compound; space group; case; functional; remark; result; experiment
B1 manganous oxide; -; -; r2SCAN+U; -; largest atomic magnetic moment 4.27 μ_B; ordered moment 5 μB (for Mn, neutron diffraction)
C14 Zn2Mg; -; -; r2SCAN meta-GGA; -; "mass density 5.36 g/cc; E_coh per atom 1.72 eV atom⁻¹; N(E_F) 0.21 per eV per atom"; Zn2Mg (η', distorted Ni2In (B8_2) type, P21/m): density 4.34 g/cm³ (density from lattice constants, precipitate in Al-Zn-Mg alloy, electron diffraction)
TaRb3O8; No. 121; -; DFT (PBEsol); doubtful; hole conductivity effective mass (directional harmonic mean) 4.033 mₑ; -
Cs2LiIrF6; Fm-3m; -; r2SCAN meta-GGA; -; E_form -2.52 eV atom⁻¹; -
FrAlHBr3; P21/c; -; r2SCAN+rVV10, harmonic; -; "r2SCAN wavenumber of the lowest Γ-point optical phonon (negative when imaginary) 18 1/cm; ω_max(Γ) (r2SCAN, no LO-TO splitting) 1878 1/cm; lowest cell-doubling phonon frequency (r2SCAN, negative if imaginary) 13 1/cm; most negative vibrational frequency with the r2SCAN meta-GGA (0 if all frequencies are real) 0 1/cm; ω_max (r2SCAN) 1885 1/cm; r²SCAN mean phonon frequency 277 1/cm"; -
Cu3BaTe3; No. 176; -; r2SCAN meta-GGA; -; "current spin polarization (I_maj − I_min)/(I_maj + I_min) 0.0 %; smallest unscreened plasma frequency for any polarisation direction 1.83 eV; largest principal plasma frequency 2.64 eV; ρλ figure of merit 35.5 10⁻¹⁶ Ω m²; best-axis resistivity scaling figure of merit ρ_0 × λ 22.9 10⁻¹⁶ Ω m²; resistivity scaling figure of merit ρ_0 × λ (worst axis) 48.9 10⁻¹⁶ Ω m²"; -
CrSiTe3; R-3; -; r2SCAN+rVV10, averaged at 300 K; -; avg. m_h* 0.60 mₑ; -
ordered In0.75Ga0.25S; No. 11; -; r2SCAN meta-GGA; -; calculated direct band gap 2.25 eV; -
Zn3BaLiAs3; No. 160; -; r2SCAN+rVV10; -; "mass density 5.52 g/cc; decomposition energy (negative if stable) 45 meV per atom; E_coh per atom 2.97 eV atom⁻¹"; -
Ti2ThH6; No. 166; -; r2SCAN meta-GGA; -; "mass density 6.85 g/cc; decomposition energy (negative if stable) -5 meV per atom; E_coh per atom 3.81 eV atom⁻¹; N(E_F) 0.31 per eV per atom"; -
BaP2O6; P21/c; -; r2SCAN+rVV10; -; ε(0) 7.1; -
rhombohedral germanium(II) selenide; -; 2D slab, 1L; rev-vdW-DF2; -; cleavage energy 0.49 J/m^2; -